Simulation summary

SrGa4O7 (C2/c); DFT-r2SCAN; root mean square displacement (RMSD) of O along the crystallographic a axis at 298 K: 0.109 angstrom; rms displacement u_rms of O along [010] at T = 298 K: 0.098 angstrom; 298 K rms displacement ⟨u_c²⟩^(1/2) of oxygen atoms: 0.096 angstrom
Mg2Al2Se3S2 (P-3m1); r2SCAN+rVV10; 298 K rms displacement ⟨u_c²⟩^(1/2) of magnesium atoms: 0.114 angstrom; r.m.s. amplitude of thermal vibration of Mg transverse to the c-axis at T = 298 K: 0.107 angstrom; 298 K rms displacement ⟨u_c²⟩^(1/2) of aluminum atoms: 0.104 angstrom; r.m.s. amplitude of thermal vibration of Al transverse to the c-axis at T = 298 K: 0.098 angstrom; 298 K rms displacement ⟨u_c²⟩^(1/2) of selenium atoms: 0.102 angstrom; r.m.s. amplitude of thermal vibration of Se transverse to the c-axis at T = 298 K: 0.094 angstrom
Zn2(SeO3)F2 (Pnma); DFT-r2SCAN; root mean square displacement (RMSD) of Zn along the crystallographic a axis at 298 K: 0.084 angstrom; rms displacement u_rms of Zn along [010] at T = 298 K: 0.086 angstrom; 298 K rms displacement ⟨u_c²⟩^(1/2) of zinc atoms: 0.086 angstrom; root mean square displacement (RMSD) of Se along the crystallographic a axis at 298 K: 0.080 angstrom; rms displacement u_rms of Se along [010] at T = 298 K: 0.071 angstrom; 298 K rms displacement ⟨u_c²⟩^(1/2) of selenium atoms: 0.080 angstrom
CoTeO4 (P2/m); r2SCAN+U+rVV10; root mean square displacement (RMSD) of O along the crystallographic a axis at 298 K: 0.110 angstrom; rms displacement u_rms of O along [010] at T = 298 K: 0.075 angstrom; 298 K rms displacement ⟨u_c²⟩^(1/2) of oxygen atoms: 0.082 angstrom
LaSnSbO6 (P312); DFT-r2SCAN; 298 K rms displacement ⟨u_c²⟩^(1/2) of oxygen atoms: 0.089 angstrom; r.m.s. amplitude of thermal vibration of O transverse to the c-axis at T = 298 K: 0.084 angstrom
hexagonal LiI; r2SCAN+rVV10; 298 K rms displacement ⟨u_c²⟩^(1/2) of lithium atoms: 0.218 angstrom; r.m.s. amplitude of thermal vibration of Li transverse to the c-axis at T = 298 K: 0.213 angstrom; 298 K rms displacement ⟨u_c²⟩^(1/2) of iodine atoms: 0.191 angstrom; r.m.s. amplitude of thermal vibration of I transverse to the c-axis at T = 298 K: 0.191 angstrom
GaAsO4 (I41md); DFT-r2SCAN; 298 K rms displacement ⟨u_c²⟩^(1/2) of gallium atoms: 0.049 angstrom; r.m.s. amplitude of thermal vibration of Ga transverse to the c-axis at T = 298 K: 0.063 angstrom; 298 K rms displacement ⟨u_c²⟩^(1/2) of arsenic atoms: 0.045 angstrom; r.m.s. amplitude of thermal vibration of As transverse to the c-axis at T = 298 K: 0.059 angstrom; 298 K rms displacement ⟨u_c²⟩^(1/2) of oxygen atoms: 0.057 angstrom; r.m.s. amplitude of thermal vibration of O transverse to the c-axis at T = 298 K: 0.072 angstrom
sillimanite-type LiZn(SO4)F; DFT-r2SCAN; root mean square displacement (RMSD) of Li along the crystallographic a axis at 298 K: 0.157 angstrom; rms displacement u_rms of Li along [010] at T = 298 K: 0.134 angstrom; 298 K rms displacement ⟨u_c²⟩^(1/2) of lithium atoms: 0.123 angstrom; root mean square displacement (RMSD) of Zn along the crystallographic a axis at 298 K: 0.094 angstrom; rms displacement u_rms of Zn along [010] at T = 298 K: 0.080 angstrom; 298 K rms displacement ⟨u_c²⟩^(1/2) of zinc atoms: 0.120 angstrom
thortveitite-type Sc2Si2O7; DFT-r2SCAN; root mean square displacement (RMSD) of O along the crystallographic a axis at 298 K: 0.078 angstrom; rms displacement u_rms of O along [010] at T = 298 K: 0.090 angstrom; 298 K rms displacement ⟨u_c²⟩^(1/2) of oxygen atoms: 0.083 angstrom
rhombohedral LaGaO3 (R-3c); DFT-r2SCAN; 298 K rms displacement ⟨u_c²⟩^(1/2) of lanthanum atoms: 0.075 angstrom; r.m.s. amplitude of thermal vibration of La transverse to the c-axis at T = 298 K: 0.070 angstrom; 298 K rms displacement ⟨u_c²⟩^(1/2) of gallium atoms: 0.058 angstrom; r.m.s. amplitude of thermal vibration of Ga transverse to the c-axis at T = 298 K: 0.058 angstrom; 298 K rms displacement ⟨u_c²⟩^(1/2) of oxygen atoms: 0.096 angstrom; r.m.s. amplitude of thermal vibration of O transverse to the c-axis at T = 298 K: 0.084 angstrom
SrMg3(P2O7)2 (P21/c); DFT-r2SCAN; root mean square displacement (RMSD) of P along the crystallographic a axis at 298 K: 0.065 angstrom; rms displacement u_rms of P along [010] at T = 298 K: 0.068 angstrom; 298 K rms displacement ⟨u_c²⟩^(1/2) of phosphorus atoms: 0.061 angstrom; root mean square displacement (RMSD) of O along the crystallographic a axis at 298 K: 0.085 angstrom; rms displacement u_rms of O along [010] at T = 298 K: 0.086 angstrom; 298 K rms displacement ⟨u_c²⟩^(1/2) of oxygen atoms: 0.084 angstrom
Sm3SbO7 (Cmcm); DFT-r2SCAN; root mean square displacement (RMSD) of O along the crystallographic a axis at 298 K: 0.094 angstrom; rms displacement u_rms of O along [010] at T = 298 K: 0.083 angstrom; 298 K rms displacement ⟨u_c²⟩^(1/2) of oxygen atoms: 0.075 angstrom
CsAg4Cl7 (Immm); r2SCAN+rVV10; root mean square displacement (RMSD) of Cl along the crystallographic a axis at 298 K: 0.163 angstrom; rms displacement u_rms of Cl along [010] at T = 298 K: 0.172 angstrom; 298 K rms displacement ⟨u_c²⟩^(1/2) of chlorine atoms: 0.150 angstrom
LiInMo3O8 (P3m1); r2SCAN+U; 298 K rms displacement ⟨u_c²⟩^(1/2) of lithium atoms: 0.077 angstrom; r.m.s. amplitude of thermal vibration of Li transverse to the c-axis at T = 298 K: 0.106 angstrom; 298 K rms displacement ⟨u_c²⟩^(1/2) of indium atoms: 0.056 angstrom; r.m.s. amplitude of thermal vibration of In transverse to the c-axis at T = 298 K: 0.061 angstrom; 298 K rms displacement ⟨u_c²⟩^(1/2) of molybdenum atoms: 0.055 angstrom; r.m.s. amplitude of thermal vibration of Mo transverse to the c-axis at T = 298 K: 0.050 angstrom
BaMn(CO3)F2 (P6_3/m); r2SCAN+U; 298 K rms displacement ⟨u_c²⟩^(1/2) of oxygen atoms: 0.131 angstrom; r.m.s. amplitude of thermal vibration of O transverse to the c-axis at T = 298 K: 0.102 angstrom; 298 K rms displacement ⟨u_c²⟩^(1/2) of fluorine atoms: 0.101 angstrom; r.m.s. amplitude of thermal vibration of F transverse to the c-axis at T = 298 K: 0.142 angstrom
Ba2Mn2Sb2O (P6_3/mmc); r2SCAN+rVV10; 298 K rms displacement ⟨u_c²⟩^(1/2) of barium atoms: 0.098 angstrom; r.m.s. amplitude of thermal vibration of Ba transverse to the c-axis at T = 298 K: 0.099 angstrom; 298 K rms displacement ⟨u_c²⟩^(1/2) of manganese atoms: 0.091 angstrom; r.m.s. amplitude of thermal vibration of Mn transverse to the c-axis at T = 298 K: 0.100 angstrom; 298 K rms displacement ⟨u_c²⟩^(1/2) of antimony atoms: 0.102 angstrom; r.m.s. amplitude of thermal vibration of Sb transverse to the c-axis at T = 298 K: 0.091 angstrom
Ba3Te2O9 (P63/mmc); DFT-r2SCAN; 298 K rms displacement ⟨u_c²⟩^(1/2) of barium atoms: 0.102 angstrom; r.m.s. amplitude of thermal vibration of Ba transverse to the c-axis at T = 298 K: 0.091 angstrom; 298 K rms displacement ⟨u_c²⟩^(1/2) of tellurium atoms: 0.074 angstrom; r.m.s. amplitude of thermal vibration of Te transverse to the c-axis at T = 298 K: 0.068 angstrom; 298 K rms displacement ⟨u_c²⟩^(1/2) of oxygen atoms: 0.097 angstrom; r.m.s. amplitude of thermal vibration of O transverse to the c-axis at T = 298 K: 0.101 angstrom
bilayer ruthenate Ca3Ru2O7; DFT-r2SCAN; root mean square displacement (RMSD) of O along the crystallographic a axis at 298 K: 0.084 angstrom; rms displacement u_rms of O along [010] at T = 298 K: 0.084 angstrom; 298 K rms displacement ⟨u_c²⟩^(1/2) of oxygen atoms: 0.084 angstrom
GaCrO3 (C2/c); r2SCAN+U; root mean square displacement (RMSD) of Ga along the crystallographic a axis at 298 K: 0.062 angstrom; rms displacement u_rms of Ga along [010] at T = 298 K: 0.064 angstrom; 298 K rms displacement ⟨u_c²⟩^(1/2) of gallium atoms: 0.061 angstrom; root mean square displacement (RMSD) of Cr along the crystallographic a axis at 298 K: 0.059 angstrom; rms displacement u_rms of Cr along [010] at T = 298 K: 0.055 angstrom; 298 K rms displacement ⟨u_c²⟩^(1/2) of chromium atoms: 0.053 angstrom
CrH2C4PO4 (Cmce); r2SCAN+rVV10; root mean square displacement (RMSD) of C along the crystallographic a axis at 298 K: 0.143 angstrom; rms displacement u_rms of C along [010] at T = 298 K: 0.164 angstrom; 298 K rms displacement ⟨u_c²⟩^(1/2) of carbon atoms: 0.151 angstrom; root mean square displacement (RMSD) of P along the crystallographic a axis at 298 K: 0.144 angstrom; rms displacement u_rms of P along [010] at T = 298 K: 0.135 angstrom; 298 K rms displacement ⟨u_c²⟩^(1/2) of phosphorus atoms: 0.159 angstrom
CoGeRuO6 (P-31c); r2SCAN+U; 298 K rms displacement ⟨u_c²⟩^(1/2) of oxygen atoms: 0.074 angstrom; r.m.s. amplitude of thermal vibration of O transverse to the c-axis at T = 298 K: 0.070 angstrom
CoMn2TiO6 (R3); r2SCAN+U; 298 K rms displacement ⟨u_c²⟩^(1/2) of oxygen atoms: 0.078 angstrom; r.m.s. amplitude of thermal vibration of O transverse to the c-axis at T = 298 K: 0.072 angstrom
CaY2Te4 (P2/m); r2SCAN+rVV10; root mean square displacement (RMSD) of Te along the crystallographic a axis at 298 K: 0.102 angstrom; rms displacement u_rms of Te along [010] at T = 298 K: 0.101 angstrom; 298 K rms displacement ⟨u_c²⟩^(1/2) of tellurium atoms: 0.103 angstrom
YPt2B2C (I4/mmm); DFT-r2SCAN; 298 K rms displacement ⟨u_c²⟩^(1/2) of yttrium atoms: 0.093 angstrom; r.m.s. amplitude of thermal vibration of Y transverse to the c-axis at T = 298 K: 0.080 angstrom; 298 K rms displacement ⟨u_c²⟩^(1/2) of platinum atoms: 0.092 angstrom; r.m.s. amplitude of thermal vibration of Pt transverse to the c-axis at T = 298 K: 0.057 angstrom; 298 K rms displacement ⟨u_c²⟩^(1/2) of boron atoms: 0.078 angstrom; r.m.s. amplitude of thermal vibration of B transverse to the c-axis at T = 298 K: 0.084 angstrom
LaMoO4 (C2/c); r2SCAN+U; root mean square displacement (RMSD) of La along the crystallographic a axis at 298 K: 0.074 angstrom; rms displacement u_rms of La along [010] at T = 298 K: 0.070 angstrom; 298 K rms displacement ⟨u_c²⟩^(1/2) of lanthanum atoms: 0.077 angstrom; root mean square displacement (RMSD) of Mo along the crystallographic a axis at 298 K: 0.070 angstrom; rms displacement u_rms of Mo along [010] at T = 298 K: 0.069 angstrom; 298 K rms displacement ⟨u_c²⟩^(1/2) of molybdenum atoms: 0.061 angstrom
NaReO4 (I41/a); DFT-r2SCAN; 298 K rms displacement ⟨u_c²⟩^(1/2) of sodium atoms: 0.145 angstrom; r.m.s. amplitude of thermal vibration of Na transverse to the c-axis at T = 298 K: 0.152 angstrom; 298 K rms displacement ⟨u_c²⟩^(1/2) of rhenium atoms: 0.114 angstrom; r.m.s. amplitude of thermal vibration of Re transverse to the c-axis at T = 298 K: 0.104 angstrom; 298 K rms displacement ⟨u_c²⟩^(1/2) of oxygen atoms: 0.137 angstrom; r.m.s. amplitude of thermal vibration of O transverse to the c-axis at T = 298 K: 0.129 angstrom
RbCdCl3 (Pnma); r2SCAN+rVV10; root mean square displacement (RMSD) of Cl along the crystallographic a axis at 298 K: 0.144 angstrom; rms displacement u_rms of Cl along [010] at T = 298 K: 0.137 angstrom; 298 K rms displacement ⟨u_c²⟩^(1/2) of chlorine atoms: 0.137 angstrom
BaNb8O14 (Pbam); DFT-r2SCAN; root mean square displacement (RMSD) of O along the crystallographic a axis at 298 K: 0.071 angstrom; rms displacement u_rms of O along [010] at T = 298 K: 0.069 angstrom; 298 K rms displacement ⟨u_c²⟩^(1/2) of oxygen atoms: 0.071 angstrom
Ba3Sc2O5Se (P4/mmm); DFT-r2SCAN; 298 K rms displacement ⟨u_c²⟩^(1/2) of selenium atoms: 0.133 angstrom; r.m.s. amplitude of thermal vibration of Se transverse to the c-axis at T = 298 K: 0.091 angstrom
BaTb2NiO5 (Immm); r2SCAN+U; root mean square displacement (RMSD) of Ba along the crystallographic a axis at 298 K: 0.111 angstrom; rms displacement u_rms of Ba along [010] at T = 298 K: 0.082 angstrom; 298 K rms displacement ⟨u_c²⟩^(1/2) of barium atoms: 0.085 angstrom; root mean square displacement (RMSD) of Tb along the crystallographic a axis at 298 K: 0.065 angstrom; rms displacement u_rms of Tb along [010] at T = 298 K: 0.061 angstrom; 298 K rms displacement ⟨u_c²⟩^(1/2) of terbium atoms: 0.057 angstrom
NaBrO2·3H2O (P-1); r2SCAN+rVV10; root mean square displacement (RMSD) of Na along the crystallographic a axis at 298 K: 0.145 angstrom; rms displacement u_rms of Na along [010] at T = 298 K: 0.154 angstrom; 298 K rms displacement ⟨u_c²⟩^(1/2) of sodium atoms: 0.156 angstrom; root mean square displacement (RMSD) of H along the crystallographic a axis at 298 K: 0.204 angstrom; rms displacement u_rms of H along [010] at T = 298 K: 0.194 angstrom; 298 K rms displacement ⟨u_c²⟩^(1/2) of hydrogen atoms: 0.202 angstrom
Ti3Ni4Bi2Sb2 (I-42m); DFT-r2SCAN; 298 K rms displacement ⟨u_c²⟩^(1/2) of antimony atoms: 0.077 angstrom; r.m.s. amplitude of thermal vibration of Sb transverse to the c-axis at T = 298 K: 0.065 angstrom